DFT results

Formula & Functional & Remark & ΔE_c (Ba0.5Sr0.5HfO3 relative to PbHf0.5Ti0.5O3) [eV] \\
\hline
PbHf0.5Ti0.5O3–Ba0.5Sr0.5HfO3 heterointerface (substrate: Ba0.5Sr0.5HfO3(001)) & a dielectric-dependent hybrid+SOC & this method failed a lab check: barrier for electrons & 1.614 \\